DFT results

| Formula | Symmetry | Method | Result |
|---|---|---|---|
| CGaSc₃ | Pm-3m | DFT-r2SCAN | volume of the unit cell (Z = 1) 89.10 Å³ |
| NaRuO4 | I41/a | DFT-r2SCAN | volume of the unit cell 322.3 Å³; number of atoms in the cell 24; volume per atom 13.43 Å³ |
| ScRhGe | P-62m | DFT-r2SCAN | volume of the unit cell 147.6 Å³; number of atoms in the cell 9 |
| Fe₅Mn₂O₁₂ | R-3 | r2SCAN+U | volume of the unit cell (hexagonal axes) 566.0 Å³; number of formula units Z 3 |
| CGeSn | Imma | PET-OMat-S (machine-learned potential) | volume of the unit cell (12 atoms) 257.4 Å³; volume per atom 21.45 Å³ |
| In3Te2 | R-3m | r2SCAN+rVV10 | volume of the unit cell (hexagonal axes, Z = 18) 2724 Å³ |
| cristobalite-type BO₄P | I-4 | PBE+D3(BJ) | volume of the unit cell (12 atoms) 125.7 Å³ |
| Mg₂STe | R3m | SevenNet-l3i5 (machine-learned potential) | volume of the unit cell (hexagonal axes) 1022 Å³; number of formula units Z 9; volume per atom 28.39 Å³ |
| Cs2MgBr4 | P21/m | DFT-r2SCAN | volume of the unit cell (Z = 2) 570.4 Å³; volume per atom 40.74 Å³ |
| YFeNi4 | Cmmm | DFT-r2SCAN | volume of the unit cell 163.4 Å³; number of atoms in the cell 12 |
| CPbTm₃ | Pm-3m | DFT-r2SCAN | volume of the unit cell (5 atoms) 110.8 Å³; volume per atom 22.16 Å³ |
| MgCu2-type Al₂Sr | - | RPBE | volume of the unit cell 576.5 Å³; number of formula units Z 8 |